Calculated properties

* Ir2 La1 Ti2 (space group #139): DFT (r2SCAN) product of resistivity and electron mean free path along the c direction 19.85 10⁻¹⁶ Ω m²
* Zr4MoPd (space group P4/mmm): DFT (r2SCAN) product of resistivity and electron mean free path along the c direction 13.66 10⁻¹⁶ Ω m²
* CaZn3Al (space group I4mm): DFT (PBEsol) product of resistivity and electron mean free path along the c direction 9.538 10⁻¹⁶ Ω m²
* YPt2B2C (yttrium platinum borocarbide) (space group #139): DFT (r2SCAN) product of resistivity and electron mean free path along the c direction 11.24 10⁻¹⁶ Ω m²
* Rh1 Sr1 Zn1 (space group #129): DFT (r2SCAN) product of resistivity and electron mean free path along the c direction 38.32 10⁻¹⁶ Ω m²
* Ca2 Li1 N1 Sr1 (space group #123): DFT-LDA product of resistivity and electron mean free path along the c direction 16.90 10⁻¹⁶ Ω m²
* C1 Hf2 In1 Zr1 (space group #123): DFT (r2SCAN) product of resistivity and electron mean free path along the c direction 16.45 10⁻¹⁶ Ω m²
* Ag1 Ba1 Mg1 (space group #129): DFT (PBEsol) product of resistivity and electron mean free path along the c direction 34.56 10⁻¹⁶ Ω m², ν_VRH 0.375, isotropic aggregate VP 2.617 km s⁻¹, transverse acoustic velocity vT in polycrystalline form 1.170 km s⁻¹, Debye temperature (elastic) 126.2 K